First-principles data

formula	symmetry	method	smallest first-neighbour distance of bromine [Å]	longest Br–neighbour distance in the first coordination sphere [Å]
monoclinic Br₅Li₃Tl₂	C2/m, No. 12	DFT (r2SCAN)	2.502	2.847